Within HSE06, cubic LiVCoAl in F-43m is found to have a conventional cell volume (Z = 4) of 184.1 Å³. tetragonal Ca2Au2Zn in P4/mbm was studied in r2SCAN, where its conventional cell volume equals 233.2 Å³ and its number of atoms in the cell equals 10. Within r2SCAN, monoclinic Ti4TaWAl6 in C2/m is found to have a conventional cell volume of 381.2 Å³, a number of atoms in the cell of 24 and a volume per atom of 15.88 Å³. Within r2SCAN, orthorhombic Rh3Pt4 in Immm is found to have a conventional cell volume of 205.2 Å³ and a number of atoms in the cell of 14.